* half-Heusler PdYSb: r²SCAN shifted to the HSE06 gap direct absorption coefficient at 589 nm 31 per μm, ideal solar cell efficiency for a 0.5 μm thick absorber with direct absorption only 5.6 %
* calcium palladium titanium oxide (CaPd₃Ti₄O₁₂) (space group No. 204): r²SCAN shifted to the HSE06 gap direct absorption coefficient at 589 nm 0.00 per μm, ideal solar cell efficiency for a 0.5 μm thick absorber with direct absorption only 17.7 %
* thallium palladium oxide (Tl₂Pd₂O₇) (space group No. 227): r²SCAN shifted to the HSE06 gap direct absorption coefficient at 589 nm 0.00 per μm, ideal solar cell efficiency for a 0.5 μm thick absorber with direct absorption only 3.6 %
* AmFeLaKO₆ (space group No. 216): r²SCAN+U shifted to the HSE06 gap direct absorption coefficient at 589 nm 0.00 per μm, ideal solar cell efficiency for a 0.5 μm thick absorber with direct absorption only 5.2 %